Calculated properties

Q: What does r²SCAN give for La2Pd6Sb3 (P-62m)?
A: The lanthanum 5d occupation number per atom is 2.1, the EF-referenced center of mass of the occupied La 5d partial DOS is -2.75 eV, the lanthanum 4f occupation number per atom is 0.2, the EF-referenced center of mass of the occupied La 4f partial DOS is -2.11 eV, the palladium 4d occupation number per atom is 9.4 and the EF-referenced center of mass of the occupied Pd 4d partial DOS is -3.10 eV.

Task: estimate the r2SCAN+SOC result for orthorhombic As2CsKP (Fmmm, #69).
Answer: spin splitting of the valence band 0.00 meV, spin-splitting parameter α of the valence band 0.00 eV Å, CB spin splitting 0.00 meV and conduction-band spin-splitting coefficient α 0.00 eV Å

Q: What does r²SCAN give for Na2Pb(CO3)2 (R-3)?
A: The conduction-band effective mass is 0.77 m₀.

Q: What does r2SCAN+SOC give for p-type transport in hexagonal HoCuGe (holmium copper germanide) (P63/mmc, #194) (remark: The undoped crystal's own electrons and holes change the coefficient by 10 μV/K or more up to 10²¹ per cm³ at 300 K, up to 10²¹ at 600 K and up to 10²¹ at 900 K, and the second set's often at heavier doping and lower temperature too. Those values, of which some even have their sign reversed, hang on the overlap, and on giving electrons and holes the same relaxation time. r2SCAN can close a real gap. In the DFT code and without spin-orbit coupling, HSE06 gives these bands no gap)?
A: The thermoelectric power (TEP) at 600 K with doping of 1e+18 per cubic centimetre is -25 μV/K, the thermoelectric power (TEP) at 600 K with doping of 1e+19 per cubic centimetre is -25 μV/K, the thermoelectric power (TEP) at 600 K with doping of 1e+20 per cubic centimetre is -25 μV/K and the thermoelectric power (TEP) at 600 K with doping of 1e+21 per cubic centimetre is -16 μV/K.